DFT results

ordered YTa$_{0.5}$Nb$_{0.5}$O$_4$ (space group No. 5)
functional: GGA-PBEsol
cell volume (24 atoms): 289.8 Å³

LiSeS7 (space group Cm)
functional: HSE06+D3(BJ)
unit cell volume (18 atoms): 358.1 Å³

Sm30O44(O2) (space group Cm)
functional: r²SCAN
unit cell volume: 2269 Å³
number of formula units Z: 2

monteponite (cadmium oxide)
functional: revTPSS
cell volume V (Z = 4): 105.8 Å³